Calculated properties

Calculations on tin substituting for indium (SnIn) in Al2InAs3 (No. 9) with r2SCAN+rVV10 with HSE06 band edges yield a unpaired electrons (charge +1) of 0.00, a unpaired electrons (charge 0) of 1 and a unpaired electrons (charge -1) of 0.00.

Calculations on the sulfur self-interstitial (S_i) in olivine-type Mg2GeS4 with r2SCAN with HSE06 band edges yield a unpaired electrons (charge +2) of 0.00, a unpaired electrons (charge +1) of 1, a unpaired electrons (charge 0) of 0.00 and a unpaired electrons (charge -2) of 0.00.

Calculations on the oxygen self-interstitial (O_i) in barium antimonate (BaSb2O6) (No. 162) with r2SCAN with HSE06 band edges yield a unpaired electrons (charge +3) of 1, a unpaired electrons (charge +2) of 0.00, a unpaired electrons (charge +1) of 1, a unpaired electrons (charge 0) of 0.00 and a unpaired electrons (charge -2) of 0.00.

With r2SCAN with HSE06 band edges, we obtain for nickel substituting for indium (NiIn) in calcium indate (CaIn2O4) (No. 227) a unpaired electrons (charge +1) of 0.00, a unpaired electrons (charge 0) of 1 and a unpaired electrons (charge -1) of 2.

Calculations on beryllium substituting for aluminum (BeAl) in defect-spinel aluminum sulfide (at (0, 0.25, 0.2) on a 8e lattice site) with r2SCAN with HSE06 band edges (remark: further charges may be stable) yield a unpaired electrons (charge 0) of 1 and a unpaired electrons (charge -1) of 0.00.

Calculations on a tin-on-magnesium antisite (SnMg) in kesterite copper magnesium tin selenide with r2SCAN with HSE06 band edges (remark: further charges may be stable) yield a unpaired electrons (charge +2) of 0.00, a unpaired electrons (charge +1) of 1 and a unpaired electrons (charge 0) of 0.00.

Calculations on palladium substituting for lanthanum (PdLa) in hexagonal lanthanum oxide (No. 164) with r2SCAN with HSE06 band edges (remark: further charges may be stable) yield a unpaired electrons (charge +2) of 1, a unpaired electrons (charge +1) of 0.00, a unpaired electrons (charge -1) of 0.00 and a unpaired electrons (charge -3) of 0.00.

Calculations on a scandium-on-silver antisite (ScAg) in ScAgSe2 (No. 164) with r2SCAN with HSE06 band edges (remark: further charges may be stable) yield a unpaired electrons (charge +2) of 0.00 and a unpaired electrons (charge +1) of 1.

With r2SCAN+rVV10 with HSE06 band edges, we obtain for a mercury-on-magnesium antisite (HgMg) in HgMg3Se4 (No. 31) (at (0, 0.17, 0), Wyckoff 2a) a unpaired electrons (charge +1) of 1 and a unpaired electrons (charge 0) of 0.00.

With r2SCAN with HSE06 band edges, we obtain for the titanium self-interstitial (Ti_i) in SnTiO4 (No. 109) (remark: further charges may be stable) a unpaired electrons (charge +4) of 0.00 and a unpaired electrons (charge +3) of 1.

Calculations on chromium substituting for lutetium (Cr_Lu) in scheelite lutetium orthovanadate with r2SCAN with HSE06 band edges yield a unpaired electrons (charge +3) of 0.00, a unpaired electrons (charge +2) of 1, a unpaired electrons (charge +1) of 2, a unpaired electrons (charge 0) of 3, a unpaired electrons (charge -1) of 4 and a unpaired electrons (charge -3) of 4.

Calculations on fluorine substituting for oxygen (FO) in monoclinic AlGaO3 (No. 12) (Wyckoff site 4i, x = 0.17, y = 0, z = 0.62) with r2SCAN with HSE06 band edges (remark: further charges may be stable) yield a unpaired electrons (charge +1) of 0.00 and a unpaired electrons (charge 0) of 1.

With r2SCAN with HSE06 band edges, we obtain for titanium substituting for niobium (TiNb) in scandium niobate (ScNbO4) (No. 30) a unpaired electrons (charge +2) of 1, a unpaired electrons (charge +1) of 0.00, a unpaired electrons (charge 0) of 1 and a unpaired electrons (charge -1) of 0.00.

With r2SCAN with HSE06 band edges, we obtain for a vacancy on the beryllium sublattice (VBe) in BeAs2 (No. 15) (8f lattice site located at 0.08, 0.19, 0.08) (remark: further charges may be stable) a unpaired electrons (charge 0) of 0.00, a unpaired electrons (charge -1) of 1 and a unpaired electrons (charge -2) of 0.00.

Calculations on the tellurium self-interstitial (Te_i) in BeCd3Te4 (No. 215) with r2SCAN+rVV10 with HSE06 band edges yield a unpaired electrons (charge +1) of 1, a unpaired electrons (charge 0) of 0.00 and a unpaired electrons (charge -2) of 0.00.

Calculations on fluorine substituting for oxygen (FO) in zirconium titanate (ZrTiO4) (No. 13) (Wyckoff position 4g (0.24, 0.08, 0.59)) with r2SCAN with HSE06 band edges (remark: further charges may be stable) yield a unpaired electrons (charge +1) of 0.00 and a unpaired electrons (charge 0) of 1.

Calculations on Ni on Sn's site in BaSnF6 (R-3) with r2SCAN with HSE06 band edges yield a unpaired electrons (charge +1) of 1, a unpaired electrons (charge 0) of 0.00, a unpaired electrons (charge -2) of 2 and a unpaired electrons (charge -4) of 2.

With r2SCAN with HSE06 band edges, we obtain for chromium substituting for hafnium (CrHf) in Ti3HfO8 (No. 2) a unpaired electrons (charge +2) of 0.00, a unpaired electrons (charge +1) of 1, a unpaired electrons (charge 0) of 2 and a unpaired electrons (charge -1) of 3.

Calculations on magnesium substituting for aluminum (MgAl) in gahnite (zinc aluminate) with r2SCAN with HSE06 band edges (remark: further charges may be stable) yield a unpaired electrons (charge 0) of 1 and a unpaired electrons (charge -1) of 0.00.

Calculations on K on Ba's site in Ba(PF6)F (P-1) with r2SCAN with HSE06 band edges (remark: further charges may be stable) yield a unpaired electrons (charge 0) of 1 and a unpaired electrons (charge -1) of 0.00.

With r2SCAN with HSE06 band edges, we obtain for a zinc-on-nitrogen antisite (ZnN) in ZnBa2N2 (No. 139) (remark: further charges may be stable) a unpaired electrons (charge +3) of 0.00, a unpaired electrons (charge +2) of 1, a unpaired electrons (charge +1) of 0.00 and a unpaired electrons (charge 0) of 1.

With r2SCAN with HSE06 band edges, we obtain for nitrogen substituting for oxygen (NO) in strontium gallate (SrGa2O4) (No. 14) (at (0.15, 0.24, 0.08) on a 4e lattice site) a unpaired electrons (charge +3) of 2, a unpaired electrons (charge +2) of 1, a unpaired electrons (charge +1) of 0.00, a unpaired electrons (charge 0) of 1 and a unpaired electrons (charge -1) of 0.00.

With r2SCAN+rVV10 with HSE06 band edges, we obtain for a vacancy on the oxygen sublattice (VO) in molybdenum trioxide-II (at (0.6, 0.25, 0.18) on a 2e lattice site) (remark: further charges may be stable) a unpaired electrons (charge +2) of 0.00, a unpaired electrons (charge +1) of 1 and a unpaired electrons (charge 0) of 0.00.

Calculations on gallium substituting for tin (GaSn) in tin(IV) sulfite (Sn(SO3)2) (No. 14) with r2SCAN with HSE06 band edges (remark: further charges may be stable) yield a unpaired electrons (charge 0) of 1 and a unpaired electrons (charge -1) of 0.00.

Calculations on tantalum substituting for titanium (TaTi) in barium titanate (BaTiO3) (No. 20) (at (0.03, 0, 0), Wyckoff 4a) with r2SCAN with HSE06 band edges (remark: further charges may be stable) yield a unpaired electrons (charge +1) of 0.00 and a unpaired electrons (charge 0) of 1.

With r2SCAN with HSE06 band edges, we obtain for scandium substituting for magnesium (ScMg) in wurtzite-derived Mg2PN3 a unpaired electrons (charge +1) of 0.00, a unpaired electrons (charge 0) of 1, a unpaired electrons (charge -1) of 0.00 and a unpaired electrons (charge -3) of 0.00.

Calculations on chromium substituting for vanadium (Cr_V) in tetragonal scheelite bismuth vanadate with r2SCAN with HSE06 band edges (remark: further charges may be stable) yield a unpaired electrons (charge +1) of 0.00 and a unpaired electrons (charge -1) of 2.

Calculations on Nb on Ag's site in Ag3NbSe2S2 (Cmm2) (site 2a at 0 0 0) with r2SCAN+rVV10 with HSE06 band edges (remark: further charges may be stable) yield a unpaired electrons (charge +1) of 1, a unpaired electrons (charge 0) of 0.00 and a unpaired electrons (charge -1) of 1.

Calculations on titanium substituting for tantalum (TiTa) in baddeleyite-type tantalum oxynitride with r2SCAN with HSE06 band edges yield a unpaired electrons (charge +3) of 0.00, a unpaired electrons (charge +2) of 1, a unpaired electrons (charge +1) of 0.00 and a unpaired electrons (charge -1) of 0.00.

With r2SCAN with HSE06 band edges, we obtain for lithium substituting for strontium (LiSr) in Be3SrO4 (No. 190) (remark: further charges may be stable) a unpaired electrons (charge 0) of 1 and a unpaired electrons (charge -1) of 0.00.

With r2SCAN with HSE06 band edges, we obtain for O on N's site in Ca3B2N4 (Pnnm) (site 4g at 0.44 0.73 0) (remark: further charges may be stable) a unpaired electrons (charge +1) of 0.00 and a unpaired electrons (charge 0) of 1.

With r2SCAN with HSE06 band edges, we obtain for nitrogen substituting for sulfur (NS) in AlInCu2S4 (No. 121) (remark: further charges may be stable) a unpaired electrons (charge 0) of 1 and a unpaired electrons (charge -1) of 0.00.